Calculated properties

formula, space group, theory, result
CdHoFrSe3, Cmcm, r²SCAN+rVV10, hole effective mass along the a axis 0.36 m₀; mh* along c 1.3 m₀; hole effective mass along the b axis 4.7 m₀
CrIn2ScS6, R3, r²SCAN, hole effective mass mh* in the (001) plane 2.6 m₀; mh* along c 2.2 m₀
C24H32N6O2S4, P-1, r²SCAN+rVV10, hole effective mass along the a axis 1.3 m₀; hole mass 4° off the (010) normal 48 m₀
ScAc2ErO6, P21/c, r²SCAN, hole effective mass along the b axis 2.6 m₀; hole effective mass mh* at 3° from [100] 4.1 m₀; mh* (3° from c*) 4.7 m₀